Computed values

HSE06 hybrid DFT gives a H interstitial defect (H(i)) in In4Sn3O12 (space group P1) a transition level above valence band (+1/0) of 2.75 eV and a transition level below conduction band (+1/0) of 0.00 eV.
r²SCAN+rVV10 predicts that C8H4KNO2 (phthalimide potassium salt) (space group P2_1/c) has a gap slope with pressure of -78.9 meV/GPa, a calculated gap slope with log volume of 1.19 eV, a calculated least direct gap slope with log volume of 1.19 eV and a hydrostatic bulk modulus of 15.0 GPa.
HSE06 + SOC predicts that the junction between Zn0.125Cd0.875S0.5625Te0.4375 and GaAs0.1875Sb0.8125 (substrate: InAs(110)) (remark: this method failed a lab check: barrier for electrons) has an electron barrier from the first layer into the second of 0.125 eV.
r²SCAN+rVV10 gives C17H15N3O3 (space group Cc) an energy above hull of 305 meV/atom, a cohesive energy of 5.04 eV/atom and a density of 1.48 g/cm³.